Simulation summary

formula	space group	method	remark	magnetic moment [μB per formula unit]
W$_{2}$V$_{2}$SrRa$_{3}$O$_{12}$	R-3	DFT-HSE06	-	0.00
Mn2AlB2 MAB phase	Cmmm	v2-sregTM	other calculations of this phase find no net moment	0.60